Computed values

MgRh4Y (F-43m, no. 216) by PBEsol with the coupling to phonons -> linear specific heat coefficient 14.04 mJ/(mol K²)
BiC2PbTi4 (P-6m2, no. 187) by PBEsol with the coupling to phonons -> linear specific heat coefficient 14.42 mJ/(mol K²)